Formula & Space group & Functional & Unit cell volume [Å³] & Number of atoms in the cell \\
\hline
Rh-Ni-Cu-Ga compound RhNiCuGa & F-43m & MACE-MPA-0 (machine-learned potential) & 203.8 & 16 \\